Simulation summary

| compound | symmetry | theory | result |
|---|---|---|---|
| CaS₂C₂N₂ | C2/c, monoclinic | r2SCAN meta-GGA | electric field gradient V_zz at Ca 2.87 ×10²¹ V/m²; Ca-site field-gradient asymmetry parameter 0.86; size of the Ca NMR quadrupolar coupling C_Q 2.84 MHz; highest Ca NQR frequency 0.559 MHz; electric field gradient V_zz at C -3.72 ×10²¹ V/m²; C-site field-gradient asymmetry parameter 0.22 |
| Mn₂SiB₂ | Cmmm, orthorhombic | r2SCAN meta-GGA | electric field gradient V_zz at Mn 2.96 ×10²¹ V/m²; Mn-site field-gradient asymmetry parameter 0.30; size of the Mn NMR quadrupolar coupling C_Q 23.6 MHz; highest Mn NQR frequency 6.97 MHz; electric field gradient V_zz at Si -1.65 ×10²¹ V/m²; Si-site field-gradient asymmetry parameter 0.21 |
| Ni₂TmGe₂ | I4/mmm, tetragonal | r2SCAN meta-GGA | electric field gradient V_zz at Ni 0.72 ×10²¹ V/m²; Ni-site field-gradient asymmetry parameter 0.00; size of the Ni NMR quadrupolar coupling C_Q 2.81 MHz; highest Ni NQR frequency 1.41 MHz; electric field gradient V_zz at Ge 6.93 ×10²¹ V/m²; Ge-site field-gradient asymmetry parameter 0.00 |
| MoWC | P2₁/c, monoclinic | r2SCAN meta-GGA | electric field gradient V_zz at W -17.3 ×10²¹ V/m²; W-site field-gradient asymmetry parameter 0.40; electric field gradient V_zz at Mo -5.08 ×10²¹ V/m²; Mo-site field-gradient asymmetry parameter 0.58; size of the Mo NMR quadrupolar coupling C_Q 2.70 MHz; highest Mo NQR frequency 0.766 MHz |
| Pt₆Sr₂SiP | R3̄m, rhombohedral | r2SCAN meta-GGA | electric field gradient V_zz at P 0.86 ×10²¹ V/m²; P-site field-gradient asymmetry parameter 0.00 |
| Sn₃AgPt₄Ca₂ | P4̄m2, tetragonal | r2SCAN meta-GGA | electric field gradient V_zz at Ca 1.92 ×10²¹ V/m²; Ca-site field-gradient asymmetry parameter 0.13; size of the Ca NMR quadrupolar coupling C_Q 1.89 MHz; highest Ca NQR frequency 0.405 MHz; Ag-site field-gradient asymmetry parameter 0.00 |
| SnSrTl₂Cl₆ | R3, rhombohedral | r²SCAN+rVV10 | electric field gradient V_zz at Sr 1.86 ×10²¹ V/m²; Sr-site field-gradient asymmetry parameter 0.00; size of the Sr NMR quadrupolar coupling C_Q 13.7 MHz; highest Sr NQR frequency 2.29 MHz; electric field gradient V_zz at Sn -0.33 ×10²¹ V/m²; Sn-site field-gradient asymmetry parameter 0.00 |
| K2URuO6 | Fm-3m | r2SCAN meta-GGA | electric field gradient V_zz at K -0.13 ×10²¹ V/m²; K-site field-gradient asymmetry parameter 0.00; size of the K NMR quadrupolar coupling C_Q 0.183 MHz; highest K NQR frequency 0.092 MHz; electric field gradient V_zz at Ru 8.17 ×10²¹ V/m²; Ru-site field-gradient asymmetry parameter 0.00 |
| PtSc₆Se₂ | P6̄2m, hexagonal | r2SCAN meta-GGA | electric field gradient V_zz at Se -4.91 ×10²¹ V/m²; Se-site field-gradient asymmetry parameter 0.00 |
| Al₃Ga₂Sr₃ | P6₃/mmc, hexagonal | r2SCAN meta-GGA | electric field gradient V_zz at Ga -3.36 ×10²¹ V/m²; Ga-site field-gradient asymmetry parameter 0.00; size of the Ga NMR quadrupolar coupling C_Q 13.9 MHz; highest Ga NQR frequency 6.96 MHz; electric field gradient V_zz at Al 0.70 ×10²¹ V/m²; Al-site field-gradient asymmetry parameter 0.74 |
| Au₄BaSi | Cmcm, orthorhombic | r2SCAN meta-GGA | electric field gradient V_zz at Si -1.25 ×10²¹ V/m² |
| Al₂NbTi | P4/mmm, tetragonal | r2SCAN meta-GGA | electric field gradient V_zz at Ti 3.39 ×10²¹ V/m²; Ti-site field-gradient asymmetry parameter 0.00; size of the Ti NMR quadrupolar coupling C_Q 20.2 MHz; highest Ti NQR frequency 4.34 MHz; electric field gradient V_zz at Nb 4.19 ×10²¹ V/m²; Nb-site field-gradient asymmetry parameter 0.00 |
| Cu₅Te₂S₂ | C2/m, monoclinic | r2SCAN meta-GGA | electric field gradient V_zz at Te 45.0 ×10²¹ V/m²; Te-site field-gradient asymmetry parameter 0.02; electric field gradient V_zz at S 1.29 ×10²¹ V/m²; S-site field-gradient asymmetry parameter 0.18; size of the S NMR quadrupolar coupling C_Q 2.16 MHz; highest S NQR frequency 1.09 MHz |
| ZnCoMgLa₂ | P4/mmm, tetragonal | r2SCAN meta-GGA | electric field gradient V_zz at La 9.93 ×10²¹ V/m²; La-site field-gradient asymmetry parameter 0.79; size of the La NMR quadrupolar coupling C_Q 49.5 MHz; highest La NQR frequency 9.89 MHz; electric field gradient V_zz at Mg -1.86 ×10²¹ V/m²; Mg-site field-gradient asymmetry parameter 0.00 |
| Al₅Pd₃Sr₂ | Ibam, orthorhombic | r2SCAN meta-GGA | electric field gradient V_zz at Sr 0.84 ×10²¹ V/m²; Sr-site field-gradient asymmetry parameter 0.71; size of the Sr NMR quadrupolar coupling C_Q 6.16 MHz; highest Sr NQR frequency 0.984 MHz |
| Gd2CuO4 | I4/mmm | r2SCAN meta-GGA | electric field gradient V_zz at Gd 3.94 ×10²¹ V/m²; Gd-site field-gradient asymmetry parameter 0.00; size of the Gd NMR quadrupolar coupling C_Q 121 MHz; highest Gd NQR frequency 60.6 MHz; electric field gradient V_zz at Cu -0.73 ×10²¹ V/m²; Cu-site field-gradient asymmetry parameter 0.00 |
| Ru₃CuO₁₂ | R3c, rhombohedral | r²SCAN+U | electric field gradient V_zz at Cu -0.104 ×10²¹ V/m²; Cu-site field-gradient asymmetry parameter 0.00; size of the Cu NMR quadrupolar coupling C_Q 0.554 MHz; highest Cu NQR frequency 0.277 MHz; electric field gradient V_zz at Ru 6.80 ×10²¹ V/m²; Ru-site field-gradient asymmetry parameter 0.33 |
| AmFr₂O₄ | I4/mmm, tetragonal | r2SCAN meta-GGA | electric field gradient V_zz at Fr 4.60 ×10²¹ V/m²; Fr-site field-gradient asymmetry parameter 0.09 |
| Al₃Ni₂Co | P4/mmm, tetragonal | r2SCAN meta-GGA | electric field gradient V_zz at Co 0.84 ×10²¹ V/m²; Co-site field-gradient asymmetry parameter 0.00; size of the Co NMR quadrupolar coupling C_Q 8.56 MHz; highest Co NQR frequency 1.84 MHz; electric field gradient V_zz at Ni 0.23 ×10²¹ V/m²; Ni-site field-gradient asymmetry parameter 0.00 |
| HfCuRbSe₂S | Cmcm, orthorhombic | r2SCAN meta-GGA | electric field gradient V_zz at Se 5.25 ×10²¹ V/m²; Se-site field-gradient asymmetry parameter 0.63; electric field gradient V_zz at S -2.29 ×10²¹ V/m²; S-site field-gradient asymmetry parameter 0.73; size of the S NMR quadrupolar coupling C_Q 3.84 MHz; highest S NQR frequency 2.08 MHz |
| RbAcSiSe4 | P21/m | r²SCAN+rVV10 | electric field gradient V_zz at Rb 2.23 ×10²¹ V/m²; Rb-site field-gradient asymmetry parameter 0.87; size of the Rb NMR quadrupolar coupling C_Q 7.19 MHz; highest Rb NQR frequency 4.02 MHz; electric field gradient V_zz at Ac -17.5 ×10²¹ V/m²; Ac-site field-gradient asymmetry parameter 0.72 |
| Ga₂CuTi | P4/mmm, tetragonal | r2SCAN meta-GGA | electric field gradient V_zz at Ti 0.50 ×10²¹ V/m²; Ti-site field-gradient asymmetry parameter 0.00; size of the Ti NMR quadrupolar coupling C_Q 3.00 MHz; highest Ti NQR frequency 0.643 MHz; electric field gradient V_zz at Cu 2.78 ×10²¹ V/m²; Cu-site field-gradient asymmetry parameter 0.00 |
| EuYIn2 | P4/mmm | r2SCAN meta-GGA | electric field gradient V_zz at In 0.68 ×10²¹ V/m²; In-site field-gradient asymmetry parameter 0.26; size of the In NMR quadrupolar coupling C_Q 12.7 MHz; highest In NQR frequency 2.11 MHz |
| TiFeSbO₆ | P3̄1c, trigonal | r²SCAN+U | electric field gradient V_zz at Fe 0.012 ×10²¹ V/m²; Fe-site field-gradient asymmetry parameter 0.00; electric field gradient V_zz at Ti 2.18 ×10²¹ V/m²; Ti-site field-gradient asymmetry parameter 0.00; size of the Ti NMR quadrupolar coupling C_Q 13.0 MHz; highest Ti NQR frequency 2.79 MHz |
| AgPt₆Nb | P4/mmm, tetragonal | r2SCAN meta-GGA | electric field gradient V_zz at Nb -1.14 ×10²¹ V/m²; Nb-site field-gradient asymmetry parameter 0.00; size of the Nb NMR quadrupolar coupling C_Q 8.81 MHz; highest Nb NQR frequency 1.47 MHz; electric field gradient V_zz at Ag 3.22 ×10²¹ V/m²; Ag-site field-gradient asymmetry parameter 0.00 |
| Pu2Pt4GaSi3 | P-4m2 | r2SCAN meta-GGA | electric field gradient V_zz at Ga -4.92 ×10²¹ V/m²; Ga-site field-gradient asymmetry parameter 0.02; size of the Ga NMR quadrupolar coupling C_Q 20.3 MHz; highest Ga NQR frequency 10.2 MHz |
| Al₈Mn₄Er | I4/mmm, tetragonal | r2SCAN meta-GGA | electric field gradient V_zz at Mn -3.13 ×10²¹ V/m²; Mn-site field-gradient asymmetry parameter 0.39; size of the Mn NMR quadrupolar coupling C_Q 25.0 MHz; highest Mn NQR frequency 7.28 MHz |
| Ni₄SrB₄ | P4₂/n, tetragonal | r2SCAN meta-GGA | electric field gradient V_zz at Sr 10.6 ×10²¹ V/m²; Sr-site field-gradient asymmetry parameter 0.00; size of the Sr NMR quadrupolar coupling C_Q 78.0 MHz; highest Sr NQR frequency 13.0 MHz; electric field gradient V_zz at Ni 1.69 ×10²¹ V/m²; Ni-site field-gradient asymmetry parameter 0.79 |
| Cr₂MnTl₂Te₆ | C2/m, monoclinic | r²SCAN+rVV10 | electric field gradient V_zz at Tl -10.3 ×10²¹ V/m²; Tl-site field-gradient asymmetry parameter 0.27; electric field gradient V_zz at Mn -0.83 ×10²¹ V/m²; Mn-site field-gradient asymmetry parameter 0.57; size of the Mn NMR quadrupolar coupling C_Q 6.63 MHz; highest Mn NQR frequency 1.88 MHz |
| BiAlPd₂ | P4/mmm, tetragonal | r2SCAN meta-GGA | electric field gradient V_zz at Pd -1.79 ×10²¹ V/m²; Pd-site field-gradient asymmetry parameter 0.00; size of the Pd NMR quadrupolar coupling C_Q 28.6 MHz; highest Pd NQR frequency 8.58 MHz; electric field gradient V_zz at Al 0.94 ×10²¹ V/m²; Al-site field-gradient asymmetry parameter 0.00 |
| ZrTlRb₂OF₅ | I4mm, tetragonal | r2SCAN meta-GGA | electric field gradient V_zz at Rb 2.26 ×10²¹ V/m²; Rb-site field-gradient asymmetry parameter 0.26; size of the Rb NMR quadrupolar coupling C_Q 7.28 MHz; highest Rb NQR frequency 3.68 MHz; electric field gradient V_zz at Tl -18.4 ×10²¹ V/m²; Tl-site field-gradient asymmetry parameter 0.00 |
| Ga₃Ir₄TaY₂ | P4̄m2, tetragonal | r2SCAN meta-GGA | electric field gradient V_zz at Y 0.78 ×10²¹ V/m²; Y-site field-gradient asymmetry parameter 0.72; Ta-site field-gradient asymmetry parameter 0.00 |